TiPtPd (P4/nmm) by SG4 => unit cell volume 90.65 Å³, number of formula units Z 2
Fr8HfZrTe8 (Amm2) by HSE => unit cell volume 1953 Å³, number of atoms in the cell 36, volume per atom 54.24 Å³
Li3Ge (Fm-3m) by PET-OMAD-S (machine-learned potential) => volume of the conventional unit cell (16 atoms) 235.3 Å³
Ni4Cd3Si3 (Pm) by SevenNet-l3i5 (machine-learned potential) => conventional cell volume (10 atoms) 151.2 Å³, volume per atom 15.12 Å³
LaHfZr4GeNbO16 (P21) by r²SCAN => unit cell volume 565.0 Å³, number of formula units Z 2, volume per atom 11.77 Å³
CaPdAuZn (R3m) by PET-MAD-S 1.6 (machine-learned potential) => unit cell volume (hexagonal axes, 12 atoms) 245.1 Å³, volume per atom 20.42 Å³
Bi11Sc12O44(PO4) (C2) by HSEsol => unit cell volume (144 atoms) 1737 Å³, volume per atom 12.06 Å³
ordered In1.5Al0.5O3 (R3) by SevenNet-l3i5 (machine-learned potential) => cell volume (hexagonal axes, 30 atoms) 358.5 Å³
SrFePdP (P4/nmm) by r²SCAN => volume of the conventional unit cell (Z = 2) 157.9 Å³
Fe4Ni3Pt2 (Imm2) by r²SCAN => conventional cell volume 223.9 Å³, number of atoms in the cell 18
aluminum antimonide (F-43m) by TPSS => unit cell volume (8 atoms) 239.3 Å³, volume per atom 29.91 Å³
α-cristobalite silica by GGA-PBE => unit-cell volume 182.2 Å³, number of atoms in the cell 12, volume per atom 15.18 Å³
Sc2Pd6B (Fm-3m) by r²SCAN-L => volume of the unit cell 548.2 Å³, number of atoms in the cell 36, volume per atom 15.23 Å³
Ga7As4Sb3 (R3) by r²SCAN+SOC => unit cell volume (hexagonal axes, Z = 3) 1058 Å³
LiBa3RuNb4O15 (P-1) by r²SCAN => cell volume 629.8 Å³, number of formula units Z 2
TaNb2WO8 (Cmm2) by GGA-PBEsol => cell volume 276.8 Å³, number of atoms in the cell 24
BaSrTe2 (P4/mmm) by LDA => cell volume 152.4 Å³, number of formula units Z 1, volume per atom 38.10 Å³
CaMg3O2S2 (C2) by GGA-PBEsol => unit cell volume 263.8 Å³, number of formula units Z 2
SnPt2Se6 (C2/m) by r²SCAN+rVV10 => unit cell volume (Z = 2) 422.4 Å³
dicalcium cuprate (Immm) by MACE-MPA-0 (machine-learned potential) => volume of the unit cell (Z = 2) 154.9 Å³
CaPtBe (I4_1md) by r²SCAN+rVV10 => cell volume 220.6 Å³, number of formula units Z 4
Sr3Hf2PbO9 (P-3m1) by r²SCAN => volume of the unit cell (15 atoms) 214.6 Å³, volume per atom 14.31 Å³
HfTiNbSe6 (R3) by rVV10 => conventional cell volume (hexagonal axes, 27 atoms) 636.8 Å³
Sn2Te2Se (R-3m) by optB86b-vdW => unit-cell volume (hexagonal axes) 444.4 Å³, number of atoms in the cell 15